Calculated properties

[r2SCAN] (101) orthorhombic SrMgSi surface [Pnma], outermost layer SrSi, subsurface Sr: directionally averaged tensile surface stress = 0.4 N/m
[PBE0] monoclinic WO3 [P21/c], on the r2SCAN structure: theoretical smallest direct gap = 3.67 eV; vs observed: smallest direct gap = 3.5 eV (direct optical gap, photoelectrochemical)
[r2SCAN] rhombohedral Gd₆IrO₁₂ [R3̄]: Néel point = 34 K, T_MF = 57 K, Curie-Weiss temperature θ_CW = -29 K, spin-wave bandwidth = 23 meV, speed of the fastest magnons = 1.1 km s⁻¹, magnon velocity (minimum) = 0.66 km s⁻¹
[r2SCAN] tetragonal Rb₂TiMoN₄ [I4̄]: m_e* = 0.62 m₀